Computed values

When Rb₃GeS₃ (C2/m) is calculated with r2SCAN+rVV10, the energy above hull is 0.0 meV/atom, the cohesive energy is 3.48 eV/atom and the density is 3.30 g/cm³. When Ba6Sc2Ti4O17 (P63/mmc) is calculated with r²SCAN, the energy above hull is 0.0 meV/atom, the cohesive energy is 6.46 eV/atom and the density is 5.34 g/cm³. We ran r2SCAN+rVV10 on C15H12CoN6O3 (P-1) and found that its energy above hull is 384 meV/atom, its cohesive energy is 5.02 eV/atom and its density is 1.59 g/cm³. When PuNa₄O₄ (C2/m) is calculated with r²SCAN, the energy above hull is 7 meV/atom, the cohesive energy is 4.28 eV/atom, the density is 4.87 g/cm³ and the formation energy with spin-orbit coupling is -2.191 eV/atom. We ran r2SCAN+rVV10 on Fr3Hg2Cl2F5 (I4/mmm) and found that its energy above hull is 10 meV/atom, its density is 7.14 g/cm³ and its formation energy with spin-orbit coupling is -2.121 eV/atom. We ran r²SCAN on SnMn₂S₄ (Cmmm) and found that its energy above hull is 19 meV/atom, its cohesive energy is 3.91 eV/atom, its density is 4.21 g/cm³ and its formation energy with spin-orbit coupling is -0.830 eV/atom. In experiments on SnMn2S4 (tetragonal), the density is 4.15 g/cm³ (calculated from X-ray cell). When SnGa₂Te₄ (Cccm) is calculated with r2SCAN+rVV10, the energy above hull is 43 meV/atom, the cohesive energy is 3.11 eV/atom, the density is 5.89 g/cm³ and the formation energy with spin-orbit coupling is -0.305 eV/atom. We ran r2SCAN+rVV10 on C₁₂H₁₂N₂O₂S (P1̄) and found that its energy above hull is 172 meV/atom, its cohesive energy is 4.98 eV/atom and its density is 1.51 g/cm³. We ran r²SCAN on Bi₂Ni₄ZrHf₂Sb₂ (I4̄2m) and found that its energy above hull is 17 meV/atom, its cohesive energy is 4.77 eV/atom, its density is 9.90 g/cm³ and its formation energy with spin-orbit coupling is -0.501 eV/atom. When V₂ZnO₄ (P1) is calculated with r2SCAN+U, the energy above hull is 102 meV/atom and the density is 5.11 g/cm³. As measured, V2ZnO4 (spinel, Fd-3m) has a density of 5.17 g/cm³ (X-ray density). When MnCs₂H₆ (P6₃mc) is calculated with r²SCAN, the energy above hull is 12 meV/atom, the cohesive energy is 2.28 eV/atom and the density is 3.20 g/cm³. When InCaBr₃ (Cmcm) is calculated with r2SCAN+rVV10, the energy above hull is 0.0 meV/atom, the cohesive energy is 3.54 eV/atom and the density is 4.13 g/cm³. When Dy3GaO6 (Cmc21) is calculated with r²SCAN (remark: 4f levels left out), the energy above hull is 0.0 meV/atom and the density is 8.23 g/cm³. When ZnMgCsCl₅ (C2/c) is calculated with r2SCAN+rVV10, the energy above hull is 46 meV/atom, the cohesive energy is 3.31 eV/atom and the density is 3.03 g/cm³. We ran r2SCAN+rVV10 on C10H10Cl4OTi2 (P21/c) and found that its energy above hull is 128 meV/atom, its cohesive energy is 4.97 eV/atom and its density is 1.80 g/cm³. When K2La2PaSe6 (C2/m) is calculated with r2SCAN+rVV10, the energy above hull is 45 meV/atom, the cohesive energy is 4.98 eV/atom, the density is 4.74 g/cm³ and the formation energy with spin-orbit coupling is -1.946 eV/atom. We ran r²SCAN on ScPdCuO₄ (Imma) and found that its energy above hull is 123 meV/atom, its cohesive energy is 5.03 eV/atom and its density is 5.76 g/cm³. When CsRbN₂O₆ (C2/c) is calculated with r²SCAN, the energy above hull is 13 meV/atom, the cohesive energy is 3.86 eV/atom and the density is 2.86 g/cm³. When CdCaI₄ (C2/m) is calculated with r2SCAN+rVV10, the energy above hull is 13 meV/atom, the cohesive energy is 2.83 eV/atom, the density is 4.80 g/cm³ and the formation energy with spin-orbit coupling is -1.250 eV/atom. When IrCoTa₂Ge₂ (Pm) is calculated with r²SCAN, the energy above hull is 29 meV/atom, the cohesive energy is 6.48 eV/atom, the density is 12.69 g/cm³ and the formation energy with spin-orbit coupling is -0.560 eV/atom. When In₄Br₃F (Pmn2₁) is calculated with r2SCAN+rVV10, the energy above hull is 56 meV/atom, the cohesive energy is 2.96 eV/atom and the density is 5.10 g/cm³. When Na₂MnS₂O₈ (C2/c) is calculated with r2SCAN+U, the energy above hull is 1 meV/atom and the density is 3.07 g/cm³. When NiLi₂H₅ (Cmcm) is calculated with r²SCAN, the energy above hull is 49 meV/atom, the cohesive energy is 2.69 eV/atom and the density is 2.02 g/cm³. When PbVOF5 (Pbcm) is calculated with r²SCAN, the energy above hull is 0.0 meV/atom, the cohesive energy is 4.64 eV/atom, the density is 5.50 g/cm³ and the formation energy with spin-orbit coupling is -2.752 eV/atom. We ran r2SCAN+rVV10 on C₁₃H₁₄BClN₄O₄ (P1̄) and found that its energy above hull is 224 meV/atom, its cohesive energy is 5.00 eV/atom and its density is 1.56 g/cm³. We ran r2SCAN+rVV10 on ordered K₀.₆Na₀.₄I (Immm) and found that its energy above hull is 13 meV/atom, its cohesive energy is 2.82 eV/atom, its density is 3.40 g/cm³ and its formation energy with spin-orbit coupling is -1.577 eV/atom. We ran r²SCAN on AgRuO3 (R-3c) and found that its energy above hull is 0.0 meV/atom, its cohesive energy is 4.34 eV/atom and its density is 6.71 g/cm³. When C₂H₆P₂S₆ (P2₁/c) is calculated with r2SCAN+rVV10, the energy above hull is 13 meV/atom, the cohesive energy is 3.64 eV/atom and the density is 1.88 g/cm³. We ran r²SCAN on Zr₃PbCs₂O₈ (R3m) and found that its energy above hull is 50 meV/atom, its cohesive energy is 6.02 eV/atom, its density is 5.45 g/cm³ and its formation energy with spin-orbit coupling is -2.860 eV/atom. When C12H18Br4 (Cc) is calculated with r2SCAN+rVV10, the energy above hull is 88 meV/atom, the cohesive energy is 4.24 eV/atom and the density is 2.19 g/cm³. When InYI₆ (C2) is calculated with r2SCAN+rVV10, the energy above hull is 14 meV/atom, the cohesive energy is 3.07 eV/atom, the density is 4.89 g/cm³ and the formation energy with spin-orbit coupling is -1.091 eV/atom. We ran r2SCAN+rVV10 on Cs₅OCl₂F (Cmc2₁) and found that its energy above hull is 43 meV/atom, its cohesive energy is 3.19 eV/atom and its density is 4.12 g/cm³.